First-principles data

r²SCAN run on monoclinic Y₃Al₂Ge₄ [C2/m, monoclinic] finished: energy above hull = 0.0 meV/atom, cohesive energy = 4.63 eV/atom, states at Fermi level = 0.37 per eV per atom, unenhanced Sommerfeld coefficient = 7.74 mJ/(mol K²), density = 5.22 g/cm³
r²SCAN run on orthorhombic NiPt₃ [Cmmm, orthorhombic] finished: energy above hull = 10 meV/atom, cohesive energy = 5.51 eV/atom, states at Fermi level = 0.88 per eV per atom, unenhanced Sommerfeld coefficient = 8.24 mJ/(mol K²), density = 18.54 g/cm³, formation energy with spin-orbit coupling = -0.081 eV/atom
r²SCAN run on Ni-substituted Pd₈Al₂₁ (3 of 16 Pd sites) finished: volume change on forming from the elements = -1.52 %, heat of formation = -0.540 eV/atom, energy above competing phases = 0.0011 eV/atom
r²SCAN run on rhombohedral SrMg₁₆Al₁₂ [R3m, rhombohedral] finished: energy above hull = 24 meV/atom, cohesive energy = 2.53 eV/atom, states at Fermi level = 0.31 per eV per atom, unenhanced Sommerfeld coefficient = 21.2 mJ/(mol K²), density = 2.25 g/cm³
r²SCAN run on ZrGe [Pnma] finished: isochoric heat capacity (50 K) = 10.8 J/(mol K), isochoric heat capacity (100 K) = 29.8 J/(mol K), isochoric heat capacity (200 K) = 43.2 J/(mol K), isochoric heat capacity (298 K) = 46.8 J/(mol K), isochoric heat capacity (600 K) = 49.0 J/(mol K), isochoric heat capacity (1000 K) = 49.6 J/(mol K)
r²SCAN run on Ti4Mo5 [C2/m] finished: energy above hull = 7 meV/atom, cohesive energy = 5.33 eV/atom, states at Fermi level = 1.05 per eV per atom, unenhanced Sommerfeld coefficient = 22.32 mJ/(mol K²), density = 7.81 g/cm³
r2SCAN+rVV10 run on amorphous SiO₂-Y₂O₃-Al₂O₃ (molar ratio 78.8:16.4:4.8) (remark: a learned potential made the glass) finished: vibrational entropy at 300 K = 1.92 k_B per atom, zero-point energy = 92.6 meV/atom
PBEsol+DMFT run on orthorhombic TiTa₃ [Cmcm, orthorhombic] finished: electronic heat capacity coefficient γ = 18.344 mJ/(mol K²)
PBEsol+DMFT run on orthorhombic TiNbW₂N₄ [Pmm2, orthorhombic] finished: electronic heat capacity coefficient γ = 5.728 mJ/(mol K²)
r²SCAN run on tetragonal CaPt₂In₇ [I4/mmm, tetragonal] finished: energy above hull = 67 meV/atom, cohesive energy = 3.50 eV/atom, states at Fermi level = 0.46 per eV per atom, unenhanced Sommerfeld coefficient = 10.9 mJ/(mol K²), density = 8.64 g/cm³, formation energy with spin-orbit coupling = -0.468 eV/atom
r²SCAN run on trigonal SrMgPd₂Zn₂ [P3̄m1, trigonal] finished: energy above hull = 17 meV/atom, cohesive energy = 2.99 eV/atom, states at Fermi level = 0.39 per eV per atom, unenhanced Sommerfeld coefficient = 5.58 mJ/(mol K²), density = 6.25 g/cm³
r²SCAN run on La2Ir4ZnSi3 [P-4m2] finished: energy above hull = 7 meV/atom, cohesive energy = 6.18 eV/atom, states at Fermi level = 0.62 per eV per atom, unenhanced Sommerfeld coefficient = 14.6 mJ/(mol K²), density = 11.18 g/cm³, formation energy with spin-orbit coupling = -0.989 eV/atom
r2SCAN+U+rVV10 run on monoclinic MgV₈O₂₀ [Pm, monoclinic] finished: isochoric heat capacity (50 K) = 75 J/(mol K), isochoric heat capacity (100 K) = 206 J/(mol K), isochoric heat capacity (200 K) = 406 J/(mol K), isochoric heat capacity (298 K) = 516 J/(mol K), isochoric heat capacity (600 K) = 650 J/(mol K), isochoric heat capacity (1000 K) = 693 J/(mol K)
PBEsol+DMFT run on hexagonal Nb₃CoAl₃Si₂ [P6̄2m, hexagonal] finished: electronic heat capacity coefficient γ = 9.351 mJ/(mol K²)
r2SCAN, harmonic run on trigonal Ra₅Nb₄O₁₅ [P3̄m1, trigonal] finished: ratio of the lowest phonon gap's upper edge to its lower (1 if there is no gap) by r2SCAN = 1.07, zero-point energy by r2SCAN = 55.9 meV per atom, vibrational entropy at 298 K by r2SCAN = 602 J/(mol K)
PBEsol+DMFT run on tetragonal NbS [P4/nmm, tetragonal] finished: electronic heat capacity coefficient γ = 3.464 mJ/(mol K²)